Computed values

HSE06 gives orthorhombic ordered In0.5Al1.5O3 in No. 62 a unit-cell volume of 419.6 Å³ and a number of atoms in the cell of 40.
r2SCAN+U predicts that triclinic BaFe2(PO4)2 in No. 1 has a cell volume V (13 atoms) of 161.6 Å³.
SevenNet-l3i5 (machine-learned potential) gives tetragonal Ni2CuAl4 in No. 139 a volume of the conventional unit cell (14 atoms) of 191.1 Å³ and a volume per atom of 13.65 Å³.
r2SCAN gives tetragonal TaCo4Al3 in No. 139 a unit cell volume of 195.2 Å³ and a number of formula units Z of 2.